tetragonal TiPd2Ag in P4/mmm; DFT-r2SCAN (remark: metallic, and in good metals electrons carry most of the heat); ratio of bulk to shear moduli (K/G) 3.97; longitudinal sound velocity v_L 4.66 km/s; transverse sound velocity 2.03 km/s; v_m 2.29 km/s; Debye temperature T_D 272 K; minimal lattice thermal conductivity (k_min) 0.77 W/(m·K)
orthorhombic BaSrMgP2 in Cmc21; r²SCAN+rVV10; ratio of bulk to shear moduli (K/G) 1.56; longitudinal sound velocity v_L 4.80 km/s; transverse sound velocity 2.82 km/s; v_m 3.13 km/s; Debye temperature T_D 306 K; minimal lattice thermal conductivity (k_min) 0.63 W/(m·K)
orthorhombic Cs2AuH in Cmcm; r²SCAN+rVV10; ratio of bulk to shear moduli (K/G) 2.09; longitudinal sound velocity v_L 1.97 km/s; transverse sound velocity 1.07 km/s; v_m 1.19 km/s; Debye temperature T_D 107 K; minimal lattice thermal conductivity (k_min) 0.21 W/(m·K)
orthorhombic YZr2Cu4Si4 in Immm; DFT-r2SCAN (remark: metallic, and in good metals electrons carry most of the heat); ratio of bulk to shear moduli (K/G) 1.69; longitudinal sound velocity v_L 6.33 km/s; transverse sound velocity 3.64 km/s; v_m 4.04 km/s; Debye temperature T_D 483 K; minimal lattice thermal conductivity (k_min) 1.2 W/(m·K)